Simulation summary

CuSF (C2/m) by r2SCAN+D3(BJ) => volume of the conventional unit cell (Z = 4) 171.9 Å³, volume per atom 14.32 Å³
Sn<sub>3</sub>GeO<sub>8</sub> (Cm) by rigid-ion Morse (force field) => unit cell volume 314.8 Å³, number of formula units Z 2, volume per atom 13.12 Å³
Cs<sub>3</sub>AuI<sub>2</sub> (Immm) by HSE06 => cell volume V (12 atoms) 688.1 Å³
Ba<sub>2</sub>MgS<sub>2</sub>I<sub>2</sub> (I4/mmm) by Hartree-Fock => unit-cell volume (Z = 2) 501.8 Å³
rutile hafnia by CHGNet 0.3.0 (machine-learned potential) => unit cell volume (6 atoms) 76.34 Å³
Li<sub>2</sub>MgSnSe<sub>4</sub> (Pmn2<sub>1</sub>) by r2SCAN+rVV10 => cell volume V 405.6 Å³, number of atoms in the cell 16
K2Zn13S14 (P-4m2) by r²SCAN => unit cell volume (29 atoms) 587.0 Å³
MnMoFe2As4 (Pm) by r²SCAN => conventional cell volume (8 atoms) 124.2 Å³
MgLu<sub>3</sub>O (Pm-3m) by LDA => cell volume 96.61 Å³, number of formula units Z 1
RbAsN<sub>2</sub> (I-42d) by r²SCAN => unit cell volume (16 atoms) 247.5 Å³
AgTaO<sub>3</sub> (silver tantalate) (Cmcm) by r2SCAN+rVV10 => unit cell volume 258.6 Å³, number of atoms in the cell 20
InGeGaTe3 (Fmm2) by BEEF-vdW => conventional cell volume 726.4 Å³, number of atoms in the cell 24, volume per atom 30.27 Å³
Lu<sub>2</sub>InN<sub>3</sub> (Immm) by PBE => unit cell volume 159.7 Å³, number of formula units Z 2, volume per atom 13.31 Å³
KScO<sub>2</sub> (R-3m) by PET-OMAD-S (machine-learned potential) => unit cell volume (hexagonal axes, Z = 3) 161.1 Å³, volume per atom 13.43 Å³
Co<sub>5</sub>CuP (P4/mmm) by optPBE-vdW => conventional cell volume (Z = 1) 80.72 Å³
Sr<sub>3</sub>Cr<sub>2</sub>H<sub>2</sub>O<sub>5</sub> (I4/mmm) by PBE => volume of the unit cell 318.2 Å³, number of atoms in the cell 24